First-principles data

With hybrid DFT (HSE06), we obtain for tetragonal ordered Sn0.1Ge0.3Si0.6 (I-4m2, #119) a V/N of 22 Å3/atom.